Simulation summary

compound, symmetry, case, method, remark, formation energy [eV]
NbNiTe5, Cmcm, "neutral Te vacancy, site 8f at 0 0.4 0.07, Te-rich", r2SCAN+rVV10, -, 1.76
Ti3InO, Cmcm, "neutral Ti vacancy (15-fold site), 30-atom cell, from the pure elements", DFT (PBEsol), -, 1.99
CsMgInAs₂, "C2/m, monoclinic", "neutral As vacancy (V_As) (3-fold site), relative to the pure elements, supercell of 30 atoms", AM05, doubtful: it includes the strain energy of another functional's geometry, 1.62
Nb₂B₃, "Cmcm, orthorhombic", "neutral B vacancy (V_B), B-rich growth conditions, 4c site at fractional coordinates (0, 0.48, 0.25)", r2SCAN meta-GGA, -, 0.84